InHgGaF6 (P312)
functional: PET-MAD-S 1.6 (machine-learned potential)
formation energy: -2.23 eV atom⁻¹

WSi15C16 (I-43m)
functional: r2SCANh
formation energy: -0.17 eV atom⁻¹

YCoH4 (Cmcm)
functional: r2SCAN
formation energy: -0.53 eV atom⁻¹

HfRhNiZn (I-4m2)
functional: SCAN
formation energy: -0.67 eV atom⁻¹

AuS (C2/m)
functional: r2SCAN+rVV10
formation energy: -0.09 eV atom⁻¹

Cs2Cd2Te3 (P212121)
functional: r2SCAN+rVV10
formation energy: -0.89 eV atom⁻¹

RbY2InS4 (P-6m2)
functional: PET-OMAD-S (machine-learned potential)
formation energy: -1.68 eV atom⁻¹

Mg3Au4 (R-3)
functional: r2SCAN
formation energy: -0.55 eV atom⁻¹

Ag3Zn2Al (Cmmm)
functional: r2SCAN
formation energy: -0.03 eV atom⁻¹

LaBi3O6 (Cm)
functional: r2SCAN+rVV10
formation energy: -1.96 eV atom⁻¹

Al3As2Sb (Imm2)
functional: r2SCAN+D4
remark: doubtful: it includes the strain energy of another functional's geometry
formation energy: -0.46 eV atom⁻¹

Li17In21O40 (P1)
functional: r2SCAN
formation energy: -1.91 eV atom⁻¹

Li3PaHf2Se6 (C2/m)
functional: r2SCAN
formation energy: -1.45 eV atom⁻¹

In2TiN3 (Cmmm)
functional: r2SCAN+SOC
formation energy: -0.35 eV atom⁻¹

C8H7BrO (Cc)
functional: r2SCAN+rVV10
formation energy: -0.12 eV atom⁻¹

Na2Ga2GeS6 (Fdd2)
functional: LAK
formation energy: -1.01 eV atom⁻¹

Tl3CdMn2Cl9 (P-3m1)
functional: r2SCAN+U+rVV10
formation energy: -1.40 eV atom⁻¹

YPd2Cu3 (P6/mmm)
functional: r2SCAN
formation energy: -0.46 eV atom⁻¹

wurtzite-stannite copper zinc silicon sulfide
functional: B3LYP
formation energy: -0.71 eV atom⁻¹

Sc3Se2S2 (C2/m)
functional: vdW-DF
remark: doubtful: it includes the strain energy of another functional's geometry
formation energy: -1.98 eV atom⁻¹

LaRuPdGe2 (I-4m2)
functional: r2SCAN
formation energy: -0.77 eV atom⁻¹

Cs3Er2I9 (P63/mmc)
functional: r2SCAN+rVV10
formation energy: -1.72 eV atom⁻¹

Ba3Mn2WO9 (P-3m1)
functional: r2SCAN+U
formation energy: -2.70 eV atom⁻¹

CsKAuF6 (Cm)
functional: r2SCAN
formation energy: -2.05 eV atom⁻¹